crystal	symmetry	method	result
LiCo5F12	Cmmm, #65	r2SCAN+U	energy above the hull (EAH) 12 meV/atom; DOS at the Fermi level 0.39 per eV per atom; bare electronic specific heat coefficient γ 16.4 mJ/(mol K²); theoretical density 4.34 g/cm³
HfTa4Nb5	P4/mmm, #123	r2SCAN meta-GGA	energy above the hull (EAH) 37 meV/atom; cohesive energy (E_coh) 7.00 eV per atom; DOS at the Fermi level 1.41 per eV per atom; bare electronic specific heat coefficient γ 33.3 mJ/(mol K²); theoretical density 12.32 g/cm³; formation energy per atom including spin-orbit coupling 0.030 eV per atom